PdCu2Be3 (space group P-3m1) by DFT-r2SCAN -> B_0 163 GPa
MgPt2Ga (space group P4/mmm) by DFT-r2SCAN -> B_0 171 GPa